Within GGA-PBEsol, Co5Ni (P2/m) is found to have a cell volume of 62.24 Å³, a number of formula units Z of 1 and a volume per atom of 10.37 Å³.
Within r²SCAN+D4, Bi2PoTe2 (P-3m1) is found to have a cell volume (5 atoms) of 184.2 Å³.
Within r²SCAN, Hf₂Zn₃Al₃ (Pmmm, orthorhombic) is found to have a cell volume (Z = 1) of 129.7 Å³.
Within r²SCAN, hafnium indium carbide (R3̄m, rhombohedral) is found to have a cell volume (hexagonal axes) of 210.8 Å³ and a number of formula units Z of 3.